1T-PtS2 (space group P-3m1) was studied in HSE06, where its theoretical electronic band gap equals 1.2 eV. In the lab, PtS2 (P-3m1) shows a band gap of 0.95 eV.